Computed values

crystal	space group	functional	direct absorption edge (α = 1 μm⁻¹) [eV]	calculated offset of the absorption onset above the band gap [eV]	direct absorption edge (α = 10 μm⁻¹) [eV]	α at 589 nm (direct transitions only) [per μm]	photovoltaic efficiency limit of a 0.5 μm film from direct optical transitions [%]
Na2Cd(PO4)F	Pnma	r2SCAN shifted to the HSE06 gap	6.01	1.05	6.81	0.00	0.0
tetragonal NaAcTe2O8	I-4, tetragonal	r2SCAN shifted to the HSE06 gap	4.32	0.03	4.83	0.00	0.0
C10H20Cl2N4Pd	P21/c	r2SCAN+rVV10 shifted to the HSE06 gap	4.21	0.65	5.32	0.00	0.1
tetragonal ZrMoO4	I4_1/amd, tetragonal	r2SCAN+U shifted to the HSE06 gap	3.56	0.54	4.39	0.00	0.8